DFT results

## Ca2Ni2Rh (Immm)
DFT-r2SCAN results
B_0: 83 GPa

## IrSiTe (P21/c)
DFT-PBEsol results
ΔE_f: -0.5 eV atom⁻¹

## La3Ni2Zn2Si4 (Immm)
DFT-r2SCAN results
elastic constant C11: 191 GPa
elastic constant C12: 49.4 GPa
elastic constant C13: 60.7 GPa
elastic constant C22: 158 GPa
elastic constant C23: 65.2 GPa
elastic constant C33: 164 GPa

## Ho2 Pb3 S12 Sn3 (Pmc21)
r²SCAN shifted to the HSE06 gap results
n_a(589 nm): 3.19
index of refraction for b-polarized light (589 nm): 3.33
RI at 589 nm (along c): 3.37

## Ba3Pd2Al9 (Immm)
DFT-r2SCAN results
B_0: 54 GPa

## Co3 In1 Sc4 (P4/mmm)
DFT-r2SCAN results
Sc 3d orbital occupancy per atom: 2.0
band center ε_3d − E_F of occupied Sc states: -1.73 eV
Co 3d orbital occupancy per atom: 7.9
band center ε_3d − E_F of occupied Co states: -1.85 eV
In 5s orbital occupancy per atom: 1.2
band center ε_5s − E_F of occupied In states: -5.90 eV

## K7 O24 S6 Ta1 (R-3)
DFT-r2SCAN results
Pugh's ratio B/G: 1.84
longitudinal sound velocity v_L: 4.12 km s⁻¹
sound velocity v_T (shear mode): 2.32 km s⁻¹
v_m: 2.58 km s⁻¹
T_D: 303 K
amorphous limit of the lattice thermal conductivity: 0.76 W/mK

## K3 Np1 O8 Ti2 (P-3m1)
r²SCAN+U results
ΔE_f: -2.8 eV atom⁻¹

## Y3CuGeSe7 (P63), Al on Ge's site, in the growth that favours it most
r²SCAN with HSE06 band edges results
midgap formation energy: 0.25 eV

## Br6 Cs1 Ge1 Sc1 (P312)
r²SCAN+rVV10 results
ΔE_f: -1.5 eV atom⁻¹

## Cl6 Ge2 K1 Na1 (C2/c)
r²SCAN+rVV10 results
hole effective mass at 5° from the a axis: 0.88 mₑ
effective hole mass along a direction tilted 5° from the normal to the a–b plane: 6.2 mₑ

## Ti3CuN (Cmcm)
DFT-r2SCAN results
unscreened Drude plasma energy: 3.03 eV
unscreened plasma energy (minimum over polarisation directions): 2.39 eV
first (lowest) plasmon energy: 15.33 eV
negative of the ratio of the real to the imaginary part of the permittivity at 633 nm: 0.14
solar absorptivity of the opaque material: 45 %
visible light transmittance of a 10 nm film: 28 %